First-principles data

compound & space group & functional & result \\
\hline
monoclinic Ga$_5$BP$_6$ & No. 8 & r2SCAN meta-GGA & volume of the unit cell (24 atoms) 446.2 Å³ \\
orthorhombic TaTi$_2$W$_2$Mo & No. 38 & GAM & unit cell volume (Z = 2) 197.5 Å³ \\
triclinic Cu$_5$Sc$_5$O$_{13}$ & No. 1 & r2SCAN meta-GGA & unit cell volume (23 atoms) 265.7 Å³; volume per atom 11.55 Å³ \\
orthorhombic LaYO$_2$BrI & No. 44 & SevenNet-l3i5+D3(BJ) (machine-learned potential) & volume of the conventional unit cell (Z = 4) 554.6 Å³ \\
trigonal Al$_3$NAs$_2$ & No. 156 & r2SCAN meta-GGA & cell volume V (Z = 1) 110.0 Å³; volume per atom 18.34 Å³ \\
trigonal MoSi$_2$C$_3$ & No. 156 & DFT (PBE) & volume of the conventional unit cell (12 atoms) 135.1 Å³ \\
η-W$_3$Co$_3$N & - & r2SCAN meta-GGA & volume of the conventional unit cell (112 atoms) 1331 Å³ \\
Cs3CaCd2Br9 & P-3m1 & r2SCAN+rVV10 & conventional cell volume (Z = 1) 512.0 Å³; volume per atom 34.13 Å³ \\